Simulation summary

[PBE0] β-silicon nitride (space group P6_3/m), complex of a B substitutional on Si and a Mg substitutional on Si (BSi–MgSi): metastable trap level Et − Ev (0/-1) = 1.46 eV, metastable trap level Et − Ev (-1/-2) = 1.43 eV